DFT results

## AuAsTe [Ima2]
r2SCAN+rVV10 results
bare intraband plasma frequency ħω_p: 4.24 eV
minimum Drude plasma frequency over polarization directions: 2.36 eV
lowest plasmon frequency: 17.21 eV
solar absorptance α_s (opaque): 47 %
spectral width of the hyperbolic regime: 0.00 eV